Simulation summary

| crystal | space group | case | method | result |
|---|---|---|---|---|
| Cu3Ni3Li2 | R-3m | 2 + 2 superlattice | PBEsol+DMFT | Sommerfeld parameter γ 38.488 mJ/(mol K²) |
| AlNiTi | P-62m, no. 189 | - | r²SCAN | ΔE_hull 0.0 meV atom⁻¹; atomization energy per atom 4.89 eV per atom; total DOS at the Fermi energy 0.53 per eV per atom; bare linear specific-heat coefficient γ_b 3.72 mJ/(mol K²); density 5.33 g/cm3 |
| Ba2La2Se5 | Cmce | - | r2SCAN+rVV10, harmonic, at constant volume | r2SCAN harmonic phonon heat capacity at 298 K 218.7 J/(mol K) |
| Ru5Cr2SiB2 | P4/mbm, no. 127 | - | r²SCAN | ΔE_hull 9 meV atom⁻¹; atomization energy per atom 5.91 eV per atom; total DOS at the Fermi energy 0.55 per eV per atom; bare linear specific-heat coefficient γ_b 12.9 mJ/(mol K²); density 9.20 g/cm3 |
| Ba2CoSe2O6Cl2 | Pnnm, no. 58 | - | r2SCAN+U | heat capacity at constant volume (50 K) 81 J/(mol K); heat capacity at constant volume (100 K) 161 J/(mol K); heat capacity at constant volume (200 K) 233 J/(mol K); heat capacity at constant volume (298 K) 268 J/(mol K); heat capacity at constant volume (600 K) 306 J/(mol K); heat capacity at constant volume (1000 K) 317 J/(mol K) |
| Al5Ga3La2 | Ibam, no. 72 | - | r²SCAN | ΔE_hull 25 meV atom⁻¹; atomization energy per atom 3.92 eV per atom; total DOS at the Fermi energy 0.52 per eV per atom; bare linear specific-heat coefficient γ_b 12.1 mJ/(mol K²); density 5.00 g/cm3 |
| Al2Ir2CoMnHf2 | P-4m2, no. 115 | - | r²SCAN | ΔE_hull 34 meV atom⁻¹; atomization energy per atom 6.06 eV per atom; total DOS at the Fermi energy 0.29 per eV per atom; bare linear specific-heat coefficient γ_b 5.36 mJ/(mol K²); density 12.32 g/cm3; formation energy per atom including spin-orbit coupling -0.798 eV per atom |
| GaZr4Se8 | R-3m | - | r2SCAN+rVV10 | ΔE_hull 42 meV atom⁻¹; atomization energy per atom 5.15 eV per atom; total DOS at the Fermi energy 0.33 per eV per atom; bare linear specific-heat coefficient γ_b 10.3 mJ/(mol K²); density 5.31 g/cm3 |